First-principles data

| formula | space group | functional | result |
|---|---|---|---|
| monoclinic potassium copper niobium sulfide K3Cu3Nb2S8 | #15 | r2SCAN+rVV10 | mean Bader basin volume (K) 22.0 Å³; mean Bader basin volume (Cu) 13.8 Å³; mean Bader basin volume (Nb) 13.7 Å³; mean Bader basin volume (S) 31.6 Å³ |
| orthorhombic intermetallic Ba6Sr5Mg | #71 | DFT-r2SCAN | mean Bader basin volume (Ba) 50.9 Å³; mean Bader basin volume (Sr) 64.5 Å³; mean Bader basin volume (Mg) 70.4 Å³ |